Simulation summary

At the r2SCAN+rVV10 level, Ag2AmBr8 (C2/m) shows a shortest Br–Br distance of 2.36 Å, a nearest-neighbour bond length d(Ag–Br) of 2.59 Å and a nearest-neighbour bond length d(Am–Br) of 2.76 Å.
According to r2SCAN, Mg2Pt3Au3 (Pmmm) has a nearest-neighbour bond length d(Mg–Pt) of 2.78 Å, a nearest-neighbour bond length d(Mg–Au) of 2.79 Å, a nearest-neighbour bond length d(Pt–Au) of 2.82 Å and a shortest Au–Au distance of 2.83 Å.
At the r2SCAN level, LiAuGa2S4 (I-4) shows a nearest-neighbour bond length d(Ga–S) of 2.29 Å, a nearest-neighbour bond length d(Li–S) of 2.43 Å and a nearest-neighbour bond length d(Au–S) of 2.51 Å.
According to r2SCAN+rVV10, BaZrCl6 (C2/c) has a nearest-neighbour bond length d(Zr–Cl) of 2.45 Å and a nearest-neighbour bond length d(Ba–Cl) of 3.14 Å.
According to r2SCAN+rVV10, Cs2LiScSb2 (Ibam) has a nearest-neighbour bond length d(Sc–Sb) of 2.87 Å, a nearest-neighbour bond length d(Li–Sb) of 2.99 Å and a nearest-neighbour bond length d(Cs–Sb) of 3.82 Å.
At the r2SCAN level, K3EuF7 (Cm) shows a nearest-neighbour bond length d(Eu–F) of 2.18 Å and a nearest-neighbour bond length d(K–F) of 2.58 Å.
According to r2SCAN, TaRuAu (I4mm) has a nearest-neighbour bond length d(Ta–Ru) of 2.64 Å and a nearest-neighbour bond length d(Ru–Au) of 2.82 Å.
According to r2SCAN+rVV10, PdSeS (P2_12_12_1) has a nearest-neighbour bond length d(Se–S) of 2.25 Å and a nearest-neighbour bond length d(Pd–S) of 2.34 Å.
At the r2SCAN+rVV10 level, C16H15NO3 (P-1) shows a nearest-neighbour bond length d(C–H) of 1.08 Å, a shortest C–C distance of 1.34 Å, a nearest-neighbour bond length d(C–O) of 1.37 Å and a nearest-neighbour bond length d(C–N) of 1.47 Å.
According to r2SCAN+rVV10, C41H35FeNP2 (P1) has a nearest-neighbour bond length d(H–C) of 1.08 Å, a nearest-neighbour bond length d(N–C) of 1.16 Å, a shortest C–C distance of 1.32 Å, a nearest-neighbour bond length d(C–P) of 1.82 Å and a nearest-neighbour bond length d(Fe–C) of 1.87 Å.
According to r2SCAN, YMg2Ga3 (P-3m1) has a nearest-neighbour bond length d(Mg–Ga) of 2.84 Å and a nearest-neighbour bond length d(Y–Ga) of 3.00 Å.
According to r2SCAN+rVV10, Eu3Bi2S4F4 (I4/mmm) has a nearest-neighbour bond length d(Eu–F) of 2.44 Å and a nearest-neighbour bond length d(Bi–S) of 2.56 Å.